Computed values

Task: estimate the r²SCAN result for tetragonal RhPdPt6 (P4/mmm).
Answer: N(E_F) 1.17 per eV per atom

Q: What does r²SCAN give for rhombohedral Ce2UOs3 (R-3m)?
A: The N(E_F) is 1.03 per eV per atom.